compound, symmetry, system, experiment, theory, remark, result
Ga₂CuPd, P4/mmm, -, -, r2SCAN meta-GGA, -, palladium 4d density of states at the Fermi energy per eV per palladium atom 0.15; copper 3d density of states at the Fermi energy per eV per copper atom 0.12; gallium 4s density of states at the Fermi energy per eV per gallium atom 0.093; gallium 4p density of states at the Fermi energy per eV per gallium atom 0.26
Sr(SCN)2, C2/c, self-trapped hole, -, r2SCAN meta-GGA, -, trapping energy 0.36 eV; energy level above the valence band maximum 1.16 eV; lattice distortion energy 0.80 eV
FeV, Fd3̄m, -, -, r2SCAN meta-GGA, -, D_calc 7.24 g/cc; energy above the lowest-energy combination of other phases 33 meV atom⁻¹; atomisation energy per atom 4.73 eV/atom; density of states at the Fermi energy 0.32 per eV per atom
Li₆I₅Br, C2/m, -, -, r2SCAN+rVV10 shifted to the HSE06 gap, -, long-wavelength index of refraction 1.99; ε_inf 3.97; n(589 nm) 2.05; birefringence in the long-wavelength limit 0.001; optical birefringence at 589 nm 0.001; νd 26
Co₄Nb₄Si₇, I4/mmm, -, -, r2SCAN meta-GGA, -, minimum cobalt–silicon bond distance d_min 2.29 Å; distance between nearest silicon atoms 2.36 Å; minimum niobium–silicon bond distance d_min 2.62 Å
CrCsP₂O₂Se₅, P1, -, -, HSE06 hybrid DFT, -, computed smallest direct gap 1.95 eV
GaCdSbSe, R3m, -, -, HSE06 + spin-orbit coupling, -, "relaxation-time-normalized electrical conductivity of the undoped crystal parallel to the a axis at 600 K 0.0016 ×10¹⁸ per Ω m s; relaxation-time-normalized electrical conductivity of the undoped crystal parallel to the a axis at 900 K 0.031 ×10¹⁸ per Ω m s; σc/τ (undoped, 600 K) 0.0012 ×10¹⁸ per Ω m s; σc/τ (undoped, 900 K) 0.026 ×10¹⁸ per Ω m s"
beta-tellurium trioxide, -, F-for-O substitution (FO), -, DD-RSH-CAM, further charges may be stable, trap level Et − Ev (+1/0) 4.02 eV; trap depth Ec − Et (+1/0) 0.04 eV
cubic Ho₂O₃(110)/rhombohedral LaAlO₃(112̄0) heterojunction, -, -, -, r2SCAN+rVV10 with HSE06 band edges, 4f levels left out, valence band offset of Ho₂O₃ with respect to LaAlO₃ 0.20 eV; conduction band offset of Ho₂O₃ with respect to LaAlO₃ 0.49 eV
InGeMoO₆, P4₂nm, -, -, HSE06 hybrid DFT, -, computed smallest direct gap 2.38 eV
Ti₂O₉P₂, C2/m, -, -, r2SCAN meta-GGA, -, phonon free energy at 50 K 93 meV atom⁻¹; phonon free energy at 100 K 92 meV atom⁻¹; phonon free energy at 200 K 86 meV atom⁻¹; phonon free energy at 298 K 74 meV atom⁻¹; phonon free energy at 600 K 6 meV atom⁻¹; phonon free energy at 1000 K -135 meV atom⁻¹
Ba₂MgB₂O₆, R3̄m, N-for-O substitution (NO), -, r2SCAN with HSE06 band edges, -, number of unpaired electrons (q = +1) 2; number of unpaired electrons (q = 0) 1; number of unpaired electrons (q = -1) 0.00
VMg₂SbO₆, R3, -, -, r2SCAN shifted to the HSE06 gap, -, "n⊥c (λ = 589 nm) 1.93; n (E ∥ c, λ = 589 nm) 1.92"
C2H6AuO2PS2, P-1, -, -, r2SCAN+rVV10, -, phosphorus 3p occupation number per atom 1.4; mean energy of the filled phosphorus 3p states measured from the valence band edge -6.15 eV; oxygen 2p occupation number per atom 4.3; mean energy of the filled oxygen 2p states measured from the valence band edge -5.28 eV; sulfur 3p occupation number per atom 4.5; mean energy of the filled sulfur 3p states measured from the valence band edge -2.87 eV
Zr2CoAl3, R-3m, "double counting: fixed, kelvin: 600, wavelength: 633", -, "r2SCAN+DMFT at 600 K with a fixed double counting, paramagnetic, from the conductivity under 0.5 eV", -, plasma energy from the DMFT conductivity integrated up to 0.5 eV 4.11 eV
ZnSiSb2, I-42d, -, -, rev-vdW-DF2, -, mean atomic volume 29 Å^3/atom
CdK₂Br₂F₂, I4/mmm, -, -, r2SCAN+rVV10, -, electron density-of-states effective mass 0.45 m_0; NC (300 K) 7.5e+18 cm^-3; ΔE to next CB 3.25 eV; mh* 3.4 m_0; valence-band density-of-states effective mass 6.1 m_0; effective density of states at the valence band edge at room temperature 3.8e+20 cm^-3
"Al₀.₂₅Ga₀.₇₅As₀.₂₅P₀.₇₅/GaP₀.₇₅As₀.₂₅ heterostructure, (110) orientation, at the in-plane lattice constant of GaAs", -, -, -, HSE06 + spin-orbit coupling, -, conduction band offset of GaP0.75As0.25 with respect to Al0.25Ga0.75As0.25P0.75 -0.076 eV; valence band offset of Al0.25Ga0.75As0.25P0.75 with respect to GaP0.75As0.25 -0.139 eV; computed bandgap of Al₀.₂₅Ga₀.₇₅As₀.₂₅P₀.₇₅ 1.919 eV; computed bandgap of GaP0.75As0.25 1.704 eV
Nb4ZnC2P, P-6m2, "neutral P vacancy, 32-atom cell, from the pure elements", -, r2SCAN meta-GGA, -, formation enthalpy 3.0 eV
Ag₃Mg₃Sc₄, P4/mmm, -, -, r2SCAN meta-GGA, the magnetic order is undecided, maximum on-site magnetic moment 0.46 Bohr magnetons; magnetization 0.00 T; modulus of the electron spin polarization P(EF) 0.00 %; min(E_non-FM) − EFM -2 meV per magnetic atom
Ni4Hg2ZnAl2, I4/mmm, -, -, r2SCAN meta-GGA, -, net magnetic moment μ 0.0 Bohr magnetons per atom
InZn₃LiS₅, C2, (301̄) slab, -, r2SCAN+rVV10, -, E_surf 0.7 J m⁻²
IrCoAcO₆, P312, -, -, r2SCAN+U, -, avg. Bader vol. (Co) 7.2 Å³; avg. Bader vol. (Ac) 22.4 Å³; avg. Bader vol. (Ir) 10.8 Å³; avg. Bader vol. (O) 13.3 Å³
Li2Ni3AsO8, R-3, at 300 K, -, r2SCAN+U, -, phonon thermal conductivity in the a direction inside one 100 nm grain 11 W/m·K; intragranular κ_lat along the b axis (grain size 100 nm) 11 W/m·K; lattice thermal conductivity along the c axis within a single 100 nm grain 14 W/m·K
CaLiP₃O₉, P1̄, -, -, r2SCAN meta-GGA, -, avg. Bader vol. (Li) 3.4 Å³; avg. Bader vol. (Ca) 11.9 Å³; avg. Bader vol. (P) 2.8 Å³; avg. Bader vol. (O) 15.8 Å³
CdSe (cadmium selenide), P6₃mc, "(101̄0) slab, terminated by half a layer of Cd₂Se₂, with CdSe beneath, from the bulk band edges", "CdSe (wurtzite, P63mc): surface electron affinity = 4.95 eV (300 K)", r2SCAN+rVV10, -, CBM depth below vacuum 5.0 eV
Ga2Te2Se, Cc, -, -, r2SCAN+rVV10, -, convex hull distance ΔE_hull 15 meV atom⁻¹; atomisation energy per atom 3.23 eV/atom; D_calc 5.33 g/cc; formation enthalpy with spin-orbit coupling -0.470 eV/atom
HgFr₂Cl₂F₂, I4/mmm, -, -, r2SCAN+rVV10, -, convex hull distance ΔE_hull 0.0 meV atom⁻¹; D_calc 6.40 g/cc; formation enthalpy with spin-orbit coupling -2.075 eV/atom
GaCuZr, Imm2, -, -, r2SCAN meta-GGA, -, plasma energy ħω_p 3.84 eV; RMS Fermi velocity 4.17 ×10⁵ m/s; product of resistivity and mean free path 14.6 ×10⁻¹⁶ Ω m²; minimum plasma frequency 3.09 eV; plasma frequency along the direction where it is highest 4.33 eV; ρλ product along the best axis 11.0 ×10⁻¹⁶ Ω m²
β-Ge3N4, P63/m, "P on N's site, site 6h at 0.33 0.3 0.25, in equilibrium with the phases into which the crystal would decompose", -, r2SCAN with HSE06 band edges, -, defect formation energy E^f for a mid-gap Fermi level 3.60 eV
Al₄CuPdCa₂, Amm2, -, -, r2SCAN meta-GGA, -, mean atomic volume 20 Å^3/atom
CaBi2HfO6, R3, -, -, MACE-MPA-0 (machine-learned potential), -, frequency of the lowest Γ-point optical mode (negative values denote imaginary frequencies) 67.92 cm-1